Simulation summary

α-IrV (space group Cmmm, orthorhombic) / HSE12s / cell volume (Z = 4) 106.7 Å³
B$_{4}$AsN$_{3}$ (space group P-43m, cubic) / PBEsol0 / unit cell volume 60.35 Å³ / number of formula units Z 1
Ni$_{3}$Ge$_{2}$Si$_{3}$As$_{6}$ (space group I-43m, cubic) / PBE / volume of the conventional unit cell (56 atoms) 1017 Å³
Nb$_{2}$HfC$_{2}$ (space group Immm, orthorhombic) / SOGGA / conventional cell volume (Z = 2) 134.8 Å³
MgSr$_{2}$Se$_{3}$ (space group P-3m1, trigonal) / MS2 / unit-cell volume 162.1 Å³ / number of atoms in the cell 6 / volume per atom 27.02 Å³
InAgPt$_{2}$ (space group P4/mmm, tetragonal) / PBEsol / unit cell volume 65.28 Å³ / number of atoms in the cell 4
Hf$_{3}$CN$_{2}$ (space group C2/m, monoclinic) / SevenNet-0 (machine-learned potential) / volume of the conventional unit cell (Z = 2) 143.7 Å³ / volume per atom 11.97 Å³
PbGe$_{7}$ (space group P3m1, trigonal) / GFN1-xTB (tight binding) / conventional cell volume (8 atoms) 209.5 Å³